First-principles data

formula & symmetry & functional & specific heat capacity at 300 K [J g⁻¹ K⁻¹] \\
\hline
CuBiO$_3$ & Pnma, orthorhombic & DFT (r2SCAN) & 0.304 \\
ordered Ba$_{0.5}$Sr$_{0.5}$O & R$\bar{3}$m, rhombohedral & DFT (r2SCAN) & 0.366 \\
CuInCr4Se8 & F-43m & DFT (r2SCAN) & 0.325 \\